formula & symmetry & method & result \\
\hline
indium phosphide (InP) & - & rVV10 & volume of the unit cell (Z = 4) 213.7 Å³ \\
Ta₄NbC₄ & I4/m & MACE-MPA-0 (machine-learned potential) & cell volume V 219.1 Å³; number of formula units Z 2 \\
RuCoPd₂Si₈ & P2/m & DFT (PBE) & unit cell volume 180.7 Å³; number of atoms in the cell 12 \\
cesium pentafluoroaluminate (Cs₂AlF₅) & P4/mmm & r2SCAN meta-GGA & cell volume (8 atoms) 166.7 Å³ \\
Sc₂SiGeO₇ & Cm & MACE-MPA-0 (machine-learned potential) & cell volume (Z = 2) 271.7 Å³ \\
Li2B3ON3 & Pmm2 & r2SCAN meta-GGA & conventional cell volume (Z = 1) 56.97 Å³ \\
PtGeO2 & P4mm & rev-vdW-DF2 & cell volume (Z = 1) 55.80 Å³ \\
La₂AsSe & P4/mmm & r2SCAN meta-GGA & volume of the unit cell 116.2 Å³; number of atoms in the cell 4 \\
rock salt hafnium carbide & - & DFT (PBEsol) & unit cell volume (Z = 4) 97.63 Å³ \\
MgBePH & P3m1 & PET-OMAD-S (machine-learned potential) & volume of the unit cell (4 atoms) 47.00 Å³ \\
In2GaAlSb4 & I-4 & r2SCAN meta-GGA & conventional cell volume 511.9 Å³; number of atoms in the cell 16 \\
Zr4MoN5 & R-3m & BEEF-vdW & unit cell volume (hexagonal axes) 353.8 Å³; number of atoms in the cell 30 \\
α-Ti₃C₂Al & - & PET-OMat-S (machine-learned potential) & unit cell volume 153.3 Å³; number of atoms in the cell 12 \\
K₃RbCdAs₂ & R3m & SevenNet-0 (machine-learned potential) & volume of the conventional unit cell (hexagonal axes) 863.2 Å³; number of formula units Z 3 \\
Pb₂SnSe₂Te & P3̄m1 & SevenNet-0 (machine-learned potential) & volume of the unit cell (6 atoms) 185.9 Å³ \\
Al₄O₅ & C2/c & r2SCAN meta-GGA & unit cell volume (Z = 4) 397.4 Å³ \\
Zn₂GaO₂N & Cmc2₁ & r2SCAN meta-GGA & unit cell volume (24 atoms) 282.0 Å³ \\
MoTi5N6 & P4/mmm & r²SCAN+SOC & unit cell volume 115.0 Å³; number of formula units Z 1 \\
bct tin & I4/mmm & PET-OMat-S (machine-learned potential) & unit-cell volume 55.55 Å³; number of atoms in the cell 2 \\
W2IrRh3Al2 & I4mm & DFT-LDA & unit cell volume 218.2 Å³; number of atoms in the cell 16 \\
MoAsP & C2/m & SOGGA & volume of the unit cell 184.2 Å³; number of formula units Z 4; volume per atom 15.35 Å³ \\
ScInAl₂N₄ & Cmmm & r2SCAN meta-GGA & unit cell volume 166.4 Å³; number of formula units Z 2; volume per atom 10.40 Å³ \\
Cd3BiClI2 & Pm & HSE06 hybrid DFT & cell volume V 285.2 Å³; number of atoms in the cell 7 \\
SnTe₃ & P4/nmm & r²SCAN+rVV10 & unit cell volume (8 atoms) 253.2 Å³ \\
Cu₂PbS₃ & Cc & PET-OMAD-S (machine-learned potential) & conventional cell volume 493.1 Å³; number of atoms in the cell 24 \\
titanium phosphide (TiP) & Fm3̄m & AM05 & cell volume 119.3 Å³; number of formula units Z 4; volume per atom 14.91 Å³ \\
NaCsTe & F4̄3m & rSCAN & conventional cell volume (Z = 4) 586.3 Å³ \\
rhombohedral perovskite BiAlO₃ & - & DFT (PBEsol) & unit cell volume (hexagonal axes) 329.1 Å³; number of formula units Z 6 \\
Ta₅Rh & C2/m & r2SCAN meta-GGA & conventional cell volume 207.0 Å³; number of formula units Z 2 \\
Co₃Ni₂ & R3̄m & MACE-MPA-0 (machine-learned potential) & cell volume V (hexagonal axes) 163.7 Å³; number of atoms in the cell 15 \\
Sc₂GeTe & P6₃/mmc & PET-OMat-S (machine-learned potential) & cell volume V 188.0 Å³; number of atoms in the cell 8 \\
VSn₄Te₁₀ & P3̄m1 & rVV10 & unit cell volume (Z = 1) 475.5 Å³ \\